First-principles data

formula	symmetry	system	theory	remark	result	experimental value
Al<sub>4</sub>InS<sub>7</sub>	Pmn2<sub>1</sub>	(1 0 0) surface plane, AlS<sub>2</sub>-terminated, with AlS beneath, from the bulk band edges	r2SCAN	-	surface ionisation energy 6.27 eV	-
Zr contact on AlN (10-10)	-	-	r2SCAN	-	interfacial energy σ 0.66 J/m^2	-
magnesium telluride	F-43m	+1.6% (001) biaxial strain	PBEsol	without LO-TO splitting	ω<sub>max</sub>(Γ) 237 cm-1	unstrained MgTe (phase not stated): zone-centre TO phonon 235 cm⁻¹ (300 K, Raman spectroscopy)
Ir<sub>3</sub>Mn	C2/m	iridium-193 Mössbauer spectra	r2SCAN	-	average Mössbauer isomer shift (IS) referenced to iridium metal 0.32 mm/s	-
B2 GaCo	-	+3% (111) biaxial strain	MACE-MPA-0 (machine-learned potential)	-	minimum optical phonon frequency ω<sub>min</sub> at the Γ point (imaginary modes negative) 164.6 cm-1	-
Ga–O glass (40 at.% Ga and 60 at.% O)	-	P<sub>Ga</sub>, ⟨E<sub>f</sub>⟩ over sites, E<sub>F</sub> = 0 relative to VBM, elemental references b-P (black) and α-Ga	r2SCAN	the same calculation in HSE06 failed its lab check; a learned potential made the glass	E<sub>f</sub> (q = +2) -3.66 eV; E<sub>f</sub> (q = 0) 1.53 eV; E<sub>f</sub> (q = -1) 5.45 eV	-
AcLi<sub>2</sub>PO	Cmcm	-	r²SCAN shifted to the HSE06 gap	-	RI (long-wavelength limit) 2.66; electronic dielectric constant 7.05; n(589 nm) 2.82; birefringence Δn at long wavelengths 0.187; 589 nm birefringence 0.301; threshold energy for direct absorption of 1 per micrometer 1.42 eV	-
CdI2-type tin(IV) selenide	-	shear strain of +1.5% between the [11-20] and [1-100] directions	HSE06+D3	-	minimum optical phonon frequency ω<sub>min</sub> at the Γ point (imaginary modes negative) 117.1 cm-1	-
FeAgCl<sub>5</sub>	C2/c	-	r²SCAN+U+rVV10	-	calculated band gap E<sub>g</sub> 0.14 eV	-
RuMg<sub>2</sub>Si	P6<sub>3</sub>/mmc	-	r2SCAN	-	compression modulus 98 GPa	-
La2Ir5B4	Fmmm	Ru substituting for Ir (site 2 of 3), 1 in 15	HSE06	-	DOS near E<sub>F</sub> (about ±0.4 eV) 0.184 states/eV per atom	-
CdAl2Te4	P-42m	-	r2SCAN	-	C<sub>33</sub> 45.76 GPa; C<sub>44</sub> 20.51 GPa; Poisson's ratio (Voigt–Reuss–Hill average) 0.281; aggregate compressional wave velocity V<sub>P</sub> 3.427 km s⁻¹; v<sub>t</sub> (polycrystal) 1.890 km s⁻¹; Θ<sub>D</sub> (elastic) 195.7 K	-
rock-salt YN	Fm-3m	temperature: 300, carriers: holes, doping: 19	r2SCAN	-	μ<sub>h</sub> (AMSET, 300 K, second-best axis) 126 cm²/(V s); polar optical phonon (POP) fraction of intrinsic hole scattering at room temperature 95 %; 1/τ<sub>POP</sub> (holes, pure crystal, 300 K) 22.9 per ps; μ<sub>p</sub> from AMSET at room temperature and 10¹⁹ holes/cm³ 100 cm²/(V s); electrical conductivity σ computed with AMSET for 10¹⁹ cm⁻³ hole doping at room temperature 160 S/cm; maximum p-type power factor along the best axis at room temperature from AMSET 10.5 μW/(cm K²)	-
ordered Ge<sub>0.125</sub>Si<sub>0.875</sub>O<sub>2</sub>	P3<sub>1</sub>21	-	r2SCAN	-	specific heat capacity at room temperature 0.691 kJ/(kg K)	-
Be2Zn2CdSSe4	Imm2	-	HSE06	-	calculated band gap E<sub>g</sub> 3.00 eV	-
Ni<sub>4</sub>Sc<sub>3</sub>	R-3	-	r2SCAN	-	mean net atomic charge of Sc from Bader analysis 1.50 e; mean net atomic charge of Ni from Bader analysis -1.13 e	-
Sn<sub>2</sub>LiI<sub>5</sub>	C2	-	PBEsol	-	compression modulus 14 GPa	-
C<sub>2</sub>HAg<sub>2</sub>ClN<sub>2</sub>S<sub>2</sub>	P2<sub>1</sub>/c	-	r²SCAN+rVV10	-	Ag 4d orbital occupancy per atom 9.9; DOS-weighted average of E − E<sub>VBM</sub> over occupied Ag 4d states -2.68 eV; C 2p orbital occupancy per atom 2.4; DOS-weighted average of E − E<sub>VBM</sub> over occupied C 2p states -6.32 eV; N 2p orbital occupancy per atom 3.4; DOS-weighted average of E − E<sub>VBM</sub> over occupied N 2p states -5.79 eV	-
Na<sub>2</sub>TeBr<sub>6</sub>	R-3	-	r²SCAN+rVV10	-	average on-site force constant of Na 32 N/m; average on-site force constant of Te 176 N/m; average on-site force constant of Br 52 N/m	-
ZrGeO4	I41/a	electrons	HSE06 with spin–orbit coupling	-	thermopower S with 1e+18 carriers/cm³ at 600 K -732 μV/K; thermopower S with 1e+19 carriers/cm³ at 600 K -534 μV/K; thermopower S with 1e+20 carriers/cm³ at 600 K -336 μV/K; thermopower S with 1e+21 carriers/cm³ at 600 K -147 μV/K	-
Zn<sub>6</sub>AgCo	P-6m2	-	r2SCAN	-	maximum local spin magnetic moment μ<sub>spin</sub> within a sphere 1.54 Bohr magnetons	-
Pd<sub>2</sub>LaCa<sub>2</sub>	P2<sub>1</sub>/m	-	r2SCAN	-	reflectance trough wavelength 430 nm; reflectance R(λ<sub>dip</sub>) 36 %	-
Bi3SbTe6	P21/m	(10-2) surface	r²SCAN+rVV10	-	surface ionisation energy 5.10 eV	-
Ca<sub>2</sub>PN<sub>3</sub>	Cmce	at a temperature of 600 K	r2SCAN	-	force from third-order IFCs as % of that from second-order IFCs at classical thermal displacements 19; 100 × τ<sub>4ph</sub>⁻¹/τ<sub>total</sub>⁻¹ for heat-carrying modes 12; coherence contribution to lattice thermal conductivity in percent 17	-
C<sub>12</sub>H<sub>17</sub>PS<sub>3</sub>	P2<sub>1</sub>	-	r²SCAN+rVV10	-	mean net atomic charge of C from Bader analysis -0.21 e; mean net atomic charge of H from Bader analysis 0.06 e; mean net atomic charge of P from Bader analysis 2.60 e; mean net atomic charge of S from Bader analysis -0.39 e	-
Mg2TiIr5Si2	P4/mbm	-	r2SCAN	-	plasma frequency 4.09 eV; square root of the mean-square Fermi velocity 6.39 ×10⁵ m/s; resistivity–mean free path product (ρλ) 19.7 ×10⁻¹⁶ Ω m²; plasma frequency along the direction where it is lowest 1.69 eV; max. plasma freq. 6.66 eV; ρλ product along the best axis 7.75 ×10⁻¹⁶ Ω m²	-
thortveitite-type scandium pyrogermanate	-	+0.75% (100) biaxial strain	rigid-ion Morse (force field)	without LO-TO splitting	ω<sub>max</sub>(Γ) 1047 cm-1	-
PdPbNaO<sub>4</sub>	C2/c	-	r2SCAN	-	electron effective mass m<sub>e</sub>* at 5° from the (001) normal 0.73 m0; m<sub>e</sub>* along b 0.81 m0; m<sub>e</sub>* at 5° from a 1.1 m0	-
gallium vanadate	Cmcm	electron carriers	r²SCAN with spin–orbit coupling	-	thermopower S with 1e+18 carriers/cm³ at room temperature -802 μV/K; thermopower S with 1e+19 carriers/cm³ at room temperature -604 μV/K; thermopower S with 1e+20 carriers/cm³ at room temperature -407 μV/K; thermopower S with 1e+21 carriers/cm³ at room temperature -224 μV/K	-
Pa<sub>2</sub>PbO<sub>6</sub>	P-3m1	-	r2SCAN	-	formation energy relative to the convex hull 0.0 meV atom⁻¹; atomisation energy per atom 6.94 eV/atom; volumetric mass density 9.88 g/cm3; E<sub>form</sub> (SOC) -3.294 eV/atom	-
AlCm3TiS7	P63	-	r2SCAN	-	opposite-spin valence band edge below the VBM 1.63 eV; opposite-spin CBM relative to the overall CBM 0.16 eV	-
SrAg3Ge2	C2/m	-	r2SCAN	-	interband part of Im ε(ω) at a photon energy of 3 eV 9.8; interband part of Im ε(ω) at a photon energy of 5 eV 6.8	-